When Cs2U3WO12 [C2/m] is calculated with r2SCAN+U, the net magnetic moment μ is 0.00 Bohr magnetons per atom.

When the (001) facet of Ti-Ta-W compound TiTa₆W₅ [Immm] is calculated with DFT (r2SCAN), the r2SCAN energy change on adsorption of CO₂ without dissociation is -3.05 eV.

We ran HSE12s on the zirconium niobium vanadium nitride ZrNbVN₃ [Cm] (constrained to the TaNbVN₃ lattice) and found that its theoretical band gap is 0.00 eV.

We ran DFT (r2SCAN) on Ir3PtB3 [R-3] and found that its average interband ε₂ between 800 and 2500 nm is 50.